First-principles data

- Ag3NiNbO5 in P-1: PET-OMat, harmonic, at constant volume, on a structure that the potential relaxed and DFT didn't MLIP harmonic C_V(298 K) 208 J/(mol K)
- monoclinic GaAl₂BN₄ in P2₁, monoclinic: PET-MAD, harmonic, at constant volume, on a structure that the potential relaxed and DFT didn't MLIP harmonic C_V(298 K) 114.4 J/(mol K)
- Ga2SiO5 in Pnma: PET-MAD, harmonic, at constant volume, on a structure that the potential relaxed and DFT didn't MLIP harmonic C_V(298 K) 136.0 J/(mol K)
- C49 TiSi₂ in Cmcm, orthorhombic: a learned potential, harmonic, at constant volume, without any electrons' part, on a structure that the potential relaxed and DFT didn't MLIP harmonic C_V(298 K) 63.0 J/(mol K); vs measured: TiSi2 (Fddd): heat capacity 65.5 J/(mol K) (298.15 K)